Simulation summary

Crystal  Space group  Functional  μ$_{0M}$ [T]
triclinic ReH$_{6}$Cl$_{12}$  P$\bar{1}$, #2  r2SCAN+rVV10  0.029